According to r²SCAN, Pd9GaSn2 (P4/mmm) has an E above hull of 26 meV per atom, an E_coh of 4.33 eV atom⁻¹, a density of states at the Fermi level of 0.65 per eV per atom, a Sommerfeld parameter γ from the bare DOS at EF of 18.2 mJ/(mol K²), a ρ_calc of 11.24 g/cm^3 and an E_form (SOC) of -0.473 eV atom⁻¹.
According to r²SCAN+rVV10, a-Ta0.68Si0.13Ti0.13Ga0.06O2.31 (remark: a learned potential made the glass) has a S_vib(300 K) of 2.32 k_B per atom and a zero-point energy (ZPE) of 76.0 meV per atom.